DFT-PBEsol gives Mg$_{2}$TiHg [P4/mmm] a volume of the unit cell of 75.31 Å³ and a number of formula units Z of 1. mBEEF gives Lu2MoWN6 [R3] a volume of the unit cell (hexagonal axes, 30 atoms) of 366.8 Å³. DFT-PBEsol gives Hf$_{4}$CN$_{3}$ [C2/c] a volume of the unit cell (Z = 4) of 369.7 Å³ and a volume per atom of 11.55 Å³. DFT-r2SCAN gives MgY2C2 [P-6m2] a volume of the unit cell of 91.78 Å³ and a number of atoms in the cell of 5. SevenNet-l3i5 (machine-learned potential) gives Ga$_{5}$AlP$_{6}$ [P3m1] a volume of the unit cell (12 atoms) of 250.6 Å³. DFT-r2SCAN predicts that TbFe6Sn4 [R-3m] has a volume of the unit cell (hexagonal axes, Z = 3) of 558.4 Å³. optPBE-vdW predicts that Ta$_{2}$Ge$_{3}$ [I4/mmm] has a volume of the unit cell (Z = 2) of 168.8 Å³. DFT-PBE predicts that Mg$_{6}$SSe$_{4}$Te [P3m1] has a volume of the unit cell of 328.8 Å³, a number of formula units Z of 1 and a volume per atom of 27.40 Å³. r2SCAN+rVV10 predicts that Cs$_{2}$Na$_{3}$I$_{5}$ [C2/m] has a volume of the unit cell of 842.8 Å³ and a number of formula units Z of 2. DFT (LDA) predicts that CuIn3P2Se2 [P-4m2] has a volume of the unit cell (8 atoms) of 191.7 Å³. DFT-PBEsol gives ZrGe$_{5}$N$_{8}$ [I$\bar{4}$] a volume of the unit cell (28 atoms) of 336.4 Å³. rVV10 predicts that SnPt$_{3}$S$_{4}$Se$_{4}$ [P2/m] has a volume of the unit cell (12 atoms) of 259.8 Å³ and a volume per atom of 21.65 Å³. rVV10 predicts that FeSi-type RuSi [P2$_{1}$3] has a volume of the unit cell (8 atoms) of 108.1 Å³ and a volume per atom of 13.52 Å³. SCAN+rVV10 predicts that ordered AlSe$_{0.5}$S$_{0.5}$ [P2/m] has a volume of the unit cell (8 atoms) of 188.2 Å³. CHGNet 0.3.0 (machine-learned potential) gives Pb$_{4}$S$_{3}$Te [C2/m] a volume of the unit cell of 467.8 Å³, a number of formula units Z of 2 and a volume per atom of 29.23 Å³. mBEEF gives RuO2 [P42/mnm] a volume of the unit cell (Z = 2) of 62.20 Å³.